Within r2SCAN with hybrid band edges, a-Y₂Zr₂O₇ on a gallium nitride substrate (remark: a learned potential made the glass; this method failed a lab check: barrier for electrons) is found to have an electron barrier of 1.394 eV.

NaSnN (R3m) was studied in HSE06+D3, where its calculated least direct gap equals 2.50 eV, its density equals 5.22 g/cm³ and its energy above competing phases equals 31 meV/atom.

Ni₃B (Cmcm) was studied in r2SCAN, where its interband ε2 (3 eV) equals 10 and its interband ε2 (5 eV) equals 6.4.

Within r2SCAN, Al₂Cu₂Se₃S (C2) is found to have an elastic constant (C46) of 0.2 GPa.

Within r2SCAN, NbErN₂ (R3̄m) (remark: 4f moments left out) is found to have a magnetic moment of 0.00 μB per atom.

Within r2SCAN, Sc₄YLa₃O₁₂ (Pm) (at 300 K) is found to have a lattice thermal conductivity (a) of 4.2 W/(m K), a lattice thermal conductivity (b) of 4.0 W/(m K) and a lattice thermal conductivity (c) of 3.5 W/(m K).

Within HSE06 + SOC, electron transport in AgCaP₃O₉ (P1̄) is found to have a Seebeck coefficient at 900 K (doping 1e+18 per cm³) of -572 μV/K, a Seebeck coefficient at 900 K (doping 1e+19 per cm³) of -375 μV/K, a Seebeck coefficient at 900 K (doping 1e+20 per cm³) of -187 μV/K and a Seebeck coefficient at 900 K (doping 1e+21 per cm³) of -47 μV/K.

Within r2SCAN, ZnTa₄Ge (P4/mcc) is found to have a bulk modulus of 208 GPa.

zinc-blende GaSb (-3% biaxial strain in the (110) plane) was studied in PET-OMat-S+D3(BJ) (machine-learned potential), where its volume equals 27.7 Å³ per atom.

Y₆PTe₃Se₂ (C2/m) was studied in r2SCAN+rVV10, where its interband ε2 (3 eV) equals 3.5 and its interband ε2 (5 eV) equals 8.9.

Within HSE06, SnNi₆Sr₂ (C2/m) (+1% uniaxial strain along [100]) is found to have a density of states within about 0.2 eV of the Fermi level of 0.300 states/eV per atom, an energy relative to the unstrained cell of 0.308 meV/atom and a uniaxial stress, positive in tension of 0.426 GPa.

Gd on Zn's site in Cs3ZnH5 (I4/mcm) was studied in HSE06 (remark: 4f levels left out), where its transition level above valence band (+1/0) equals 2.04 eV, its transition level below conduction band (+1/0) equals 1.67 eV, its transition level above valence band (0/-1) equals 3.24 eV and its transition level below conduction band (0/-1) equals 0.47 eV.

NiTa₂S₅ (Cmcm) was studied in HSE06 + SOC, where its electron mass in the lightest direction equals 0.30 m_e, its electron mass in the heaviest direction equals 16 m_e, its electron density of states mass equals 2.5 m_e, its effective density of conduction states at 300 K equals 9.9e+19 per cm³, its hole mass equals 0.54 m_e and its hole mass in the lightest direction equals 0.23 m_e.

V_Ba in Y₂BaSi₂O₇F₂ (P1̄) was studied in r2SCAN with HSE06 band edges, where its emission width at 300 K (electron capture at charge -1) equals 0.75 eV.

Within r2SCAN, monoclinic wolframite-type CuWO4 (P2/c) is found to have a highest mode slope of 1.1 cm-1/GPa, a highest mode Gruneisen parameter of 0.17, a least Gruneisen parameter of modes from 50 cm-1 of -0.76 and a bulk modulus of 131 GPa. In the lab, CuWO4 (P-1) shows a bulk modulus of 139 GPa.

RhGa4 (P-421c) was studied in MS-B86bl, where its density of states within about 0.2 eV of the Fermi level equals 0.271 states/eV per atom.

Within PBEsol, stannite Cu2CdSiTe4 (I-42m) (-3% uniaxial strain along [100]) is found to have a lowest optical phonon at the zone centre (negative if imaginary) of 40.30 cm⁻¹.

Gd6FeCl10 (P-1) was studied in r2SCAN+rVV10 shifted to the HSE06 gap, where its refractive index at 589 nm (at 11° from b) equals 2.20, its refractive index at 589 nm (at 30° from a) equals 2.45 and its refractive index at 589 nm (at 16° from c) equals 2.82.

VMgO₂ (I4₁/amd) was studied in HSE06, where its volume equals 9.6 Å³ per atom.

Within PET-OMat-S (machine-learned potential), Fe₂Li₂Sr₃O₅Se₂ (I4/mmm) is found to have a lowest optical phonon at the zone centre (negative if imaginary) of 57.43 cm⁻¹.

Within r2SCAN, a substitutionally disordered alloy of FePt₀.₇₅Pd₀.₂₅ (P4/mmm) is found to have a mixing energy of -5.8 meV/atom, an interaction parameter of -0.062 eV per shared site, a net spin moment of 1.79 μB/atom, a density of 13.69 g/cm³ and a volume above Vegard's law of 0.2 %.

Within r2SCAN, ZnCoAs (P4/nmm) is found to have a plasma frequency of 3.26 eV, a rms Fermi velocity of 4.01 ×10⁵ m/s, a resistivity times mean free path of 19.3 ×10⁻¹⁶ Ω m², a lowest plasma frequency of 1.44 eV, a highest plasma frequency of 3.85 eV and a resistivity times mean free path along best axis of 13.9 ×10⁻¹⁶ Ω m².

Pb₅Ge₃O₁₁ (P3) was studied in r2SCAN, where its calculated least direct gap equals 2.90 eV and its calculated band gap with spin-orbit coupling equals 2.71 eV. In the lab, it shows a band gap of 3.2 eV (single crystal, approximate).

Within r2SCAN + SOC, electron transport in Ag₂Y₂Te₃Se (Cm) (remark: The undoped crystal's own electrons and holes change the coefficient by 10 μV/K or more up to 10¹⁸ per cm³ at 900 K, and the second set's often at heavier doping and lower temperature too. Those values hang on the gap, and on giving electrons and holes the same relaxation time. r2SCAN usually makes a gap too narrow. HSE06 gives these bands a gap of 1.23 eV) is found to have a Seebeck coefficient at 300 K (doping 1e+18 per cm³) of -498 μV/K, a Seebeck coefficient at 300 K (doping 1e+19 per cm³) of -301 μV/K, a Seebeck coefficient at 300 K (doping 1e+20 per cm³) of -120 μV/K and a Seebeck coefficient at 300 K (doping 1e+21 per cm³) of -39 μV/K.